{"formula": "Ba7AgBi2O2", "sg": "I4/mmm", "xc": "r²SCAN+rVV10", "partial DOS of Ba 5d states at E_F per eV and Ba atom": 0.23, "partial DOS of Ag 4d states at E_F per eV and Ag atom": 0.018, "partial DOS of Bi 6s states at E_F per eV and Bi atom": 0.001, "partial DOS of Bi 6p states at E_F per eV and Bi atom": 0.022, "partial DOS of O 2p states at E_F per eV and O atom": 0.003}